DFT results

| compound | symmetry | theory | vibrational entropy at 50 K [J/(mol K)] | vibrational entropy at 100 K [J/(mol K)] | vibrational entropy at 200 K [J/(mol K)] | vibrational entropy at 298 K [J/(mol K)] | vibrational entropy at 600 K [J/(mol K)] | vibrational entropy at 1000 K [J/(mol K)] | measured |
|---|---|---|---|---|---|---|---|---|---|
| monoclinic VTaO4 | P2_1/c, #14 | r2SCAN+U | 6.0 | 23.4 | 67.8 | 107.4 | 196.2 | 268.8 | - |
| PaOBr3 | C2/m | r2SCAN+rVV10 | 43.0 | 92.5 | 160.0 | 204.5 | 287.5 | 350.5 | - |
| Cu3In2(PO4)4 | P21/c | r2SCAN | 28 | 110 | 282 | 430 | 770 | 1062 | - |
| tetragonal GaO | P4_12_12, #92 | r2SCAN | 3.6 | 12.4 | 29.6 | 43.8 | 74.0 | 98.2 | - |
| tetragonal PdLa2BaO5 | P4/mbm, #127 | r2SCAN | 24.3 | 78.3 | 174.6 | 246.6 | 390.6 | 502.2 | - |
| spinel Ni3S4 | - | r2SCAN | 7.0 | 36.4 | 107.1 | 163.8 | 277.2 | 364.7 | standard entropy 186.6 J/(mol K) (298 K) |
| rhombohedral MoF3 | R-3c, #167 | r2SCAN+U | 8.0 | 27.2 | 66.0 | 96.8 | 159.6 | 208.8 | - |
| tetragonal Co4YB4 | P4_2/nmc, #137 | r2SCAN | 6.3 | 34.2 | 105.3 | 167.4 | 303.3 | 412.2 | - |
| Bi12SiO20 | I23 | r2SCAN | 135 | 333 | 657 | 908 | 1419 | 1825 | - |
| La3YFe4O12 | Pm | r2SCAN+U | 26 | 102 | 276 | 424 | 734 | 980 | - |
| monoclinic Cs2SiS3 | C2/m, #12 | r2SCAN+rVV10 | 48.6 | 102.6 | 177.6 | 229.2 | 327.6 | 402.6 | - |
| Ba2NdRuO6 | C2/m | r2SCAN | 28 | 86 | 187 | 264 | 421 | 545 | - |